First-principles data

formula; space group; case; functional; remark; result
CeAmZr2O7; Imma; -; r2SCAN+U; -; total magnetic moment per atom 0.64 μB/atom
InCuY; P-62m; -; r2SCAN+D3(BJ); -; formation energy from the elements -0.52 eV per atom
Cd2Zn2SSeTe2; Amm2; -1.6% (001) biaxial strain; PBEsol; -; "harmonic average of the effective mass of holes over crystal directions 0.142 m0; energy relative to the unstrained structure 2.762 meV per atom; mean in-plane stress (negative in compression) -0.950 GPa"
PbP7; P21/c; -; r2SCAN + SOC; The undoped crystal's own electrons and holes change the coefficient by 10 μV/K or more up to 10¹⁸ per cm³ at 900 K, and the second set's often at heavier doping and lower temperature too. Those values hang on the gap, and on giving electrons and holes the same relaxation time. r2SCAN usually makes a gap too narrow. HSE06 gives these bands a gap of 1.21 eV; "S (undoped, τ ∝ 1/DOS, 600 K) 601 μV/K; S (undoped, τ ∝ 1/DOS, 900 K) 453 μV/K"
YSrF5; C2/c; -; r2SCAN; -; "density of states effective mass for electrons 1.2 m0; effective density of states in the conduction band at 300 K 3.1e+19 cm⁻³; energy separation between the two lowest conduction bands 0.25 eV; effective hole mass 4.3 m0; m_dh* 3.9 m0; valence-band effective DOS at 300 K 2e+20 cm⁻³"
SnMo4PN2; P-6m2; lattice parameters set to Ti4SnPN2 values; HISS; -; DOS within ~0.2 eV of E_F 0.352 states/eV per atom
V; P6/mmm; -; LDA; -; frequency of the lowest Γ-point optical mode (negative values denote imaginary frequencies) -229.9 1/cm
Na3SiSe4; P21/c; Si vacancy, site 4e at 0.11 0.22 0.03; r2SCAN+rVV10 with HSE06 band edges; further charges may be stable; 300 K emission peak width (FWHM) for capture of a VBM hole by the -1 charge state 0.49 eV